DFT results

Calculations on NaMoGa₂F₆ [Fm3̄m] with HISS yield a unit cell volume of 618.9 Å³ and a number of atoms in the cell of 40.

With rev-vdW-DF2, we obtain for 3R-MoS₂ a cell volume V (hexagonal axes) of 160.9 Å³, a number of atoms in the cell of 9 and a volume per atom of 17.88 Å³.

Calculations on MnCoSi [Pnma] with MACE-MPA-0 (machine-learned potential) yield a cell volume V (Z = 4) of 143.5 Å³.

With DFT-PBEsol, we obtain for Th4SiGe3Se4 [C2/m] a unit cell volume of 556.7 Å³, a number of formula units Z of 2 and a volume per atom of 23.20 Å³.

Calculations on Na₆LiSe₃F [P6₃mc] with DFT (r2SCAN) yield a unit-cell volume of 477.6 Å³, a number of atoms in the cell of 22 and a volume per atom of 21.71 Å³.

Calculations on SrRhGe3 [I4mm] with hybrid DFT (HSE06) yield a unit cell volume of 200.1 Å³ and a number of formula units Z of 2.

With DFT-PBEsol, we obtain for SnGe₂SiO₈ [Cmmm] a conventional cell volume of 231.9 Å³ and a number of formula units Z of 2.

With DFT (r2SCAN), we obtain for MnCo₅ [Cmmm] a conventional cell volume of 135.8 Å³, a number of formula units Z of 2 and a volume per atom of 11.32 Å³.

With DFT (r2SCAN), we obtain for Ba₄YRu₃O₁₂ [Cm] a cell volume (40 atoms) of 582.0 Å³.

Calculations on Cu₂NI [P4̄m2] with DFT-PBE yield a volume of the conventional unit cell of 80.37 Å³ and a number of formula units Z of 1.

With DFT (r2SCAN), we obtain for MgZn3Se3Te [P3m1] a volume of the conventional unit cell of 200.5 Å³, a number of formula units Z of 1 and a volume per atom of 25.06 Å³.

Calculations on SiAsH [P3m1] with r2SCAN+rVV10 yield a volume of the unit cell (Z = 1) of 57.96 Å³ and a volume per atom of 19.32 Å³.

With rev-vdW-DF2, we obtain for ScZrPSe [R3m] a unit cell volume (hexagonal axes) of 234.7 Å³ and a number of formula units Z of 3.

Calculations on YWN3 [Pna21] with DFT (r2SCAN) yield a volume of the unit cell of 240.6 Å³ and a number of formula units Z of 4.

With DFT (r2SCAN), we obtain for ZrTaNi [Pnma] a volume of the conventional unit cell (12 atoms) of 208.2 Å³.

Calculations on TaNbO₅ [Cmcm] with DFT-PBE yield a unit cell volume of 536.6 Å³ and a number of formula units Z of 4.

Calculations on YIr₃ [C2/m] with DFT-PBEsol yield a unit cell volume (Z = 6) of 413.8 Å³.

Calculations on Sn2SiGeO8 [Immm] with DFT (r2SCAN) yield a unit cell volume of 246.1 Å³ and a number of formula units Z of 2.

With rVV10+SOC, we obtain for ThGa [R-3m] (remark: doubtful: it relaxed to a cell whose proportions differ from the given one's by over 8%) a conventional cell volume (hexagonal axes, Z = 3) of 170.7 Å³ and a volume per atom of 28.45 Å³.

With DFT (r2SCAN), we obtain for Y3Ru [Pnma] a unit cell volume of 429.6 Å³ and a number of formula units Z of 4.

Calculations on Al₄N₃P [Pmm2] with DFT (LDA) yield a conventional cell volume (8 atoms) of 96.25 Å³.

With DFT (r2SCAN), we obtain for BaAl₄O₇ [C2/c] a unit cell volume (48 atoms) of 663.4 Å³.

With DFT (r2SCAN), we obtain for ordered NaMg₀.₅Zn₀.₅P [Pna2₁] a unit cell volume (24 atoms) of 453.1 Å³.

Calculations on CsPbI2Br perovskite [P4/mmm] with DFT-PBEsol yield a cell volume V of 230.6 Å³ and a number of formula units Z of 1.